{"compound": "ErIr2Si2", "space_group": "I4/mmm, #139", "method": "DFT-r2SCAN", "compression modulus [GPa]": 195}
{"compound": "LiNi2Al", "space_group": "Fm-3m, #225", "method": "DFT-r2SCAN", "compression modulus [GPa]": 130}